First-principles data

AgBa<sub>2</sub>Br<sub>5</sub> in No. 15 was studied in PBEsol, where its cell volume equals 1003 Å³ and its number of atoms in the cell equals 32.
WMoSe2Te2 in P-6m2 was studied in r2SCAN+D3(BJ), where its unit cell volume (6 atoms) equals 137.1 Å³.